Simulation summary

Formula, Symmetry, System, Functional, Remark, Result
dmitryivanovite (Al2CaO4), -, n-type conduction, r²SCAN with spin–orbit coupling, -, thermopower S with 1e+18 carriers/cm³ at 600 K -476 μV K⁻¹; thermopower S with 1e+19 carriers/cm³ at 600 K -281 μV K⁻¹; thermopower S with 1e+20 carriers/cm³ at 600 K -112 μV K⁻¹
Co4Cu3O12, Im-3, -, r²SCAN+U, -, absorptive part of the interband relative permittivity at 0.5 eV 12; absorptive part of the interband relative permittivity at 0.75 eV 9.2; absorptive part of the interband relative permittivity at 1 eV 4.3; absorptive part of the interband relative permittivity at 1.25 eV 3.6; absorptive part of the interband relative permittivity at 1.5 eV 2.8; absorptive part of the interband relative permittivity at 2 eV 7.5
KO2Sc, I-42d, -, "r²SCAN with spin-orbit coupling, ΔSCF scaled to measurement", -, position of the A absorption band of Bi³⁺ 3.64 eV
KAuS2O8, P-1, -, r²SCAN, doubtful, conduction-band effective mass 4.59 mₑ
Al2Si2O7, C2/c, -, HSE06, -, calculated direct gap Eg^dir 7.19 eV
C14H10O2, P-1, -, HSE06, -, calculated direct gap Eg^dir 2.90 eV; calculated band gap with SOC 2.83 eV
CaCoO2, Cmcm, -, r²SCAN, the magnetic order is undecided, site magnetic moment (max.) 0.74 μB; spontaneous magnetization 0.00 T; magnetic energy difference ΔE = E_other − EFM (lowest-energy other order) -1 meV per magnetic atom
AsLaNiO, P4/nmm, -, r²SCAN, -, calculated density 6.87 g/cm^3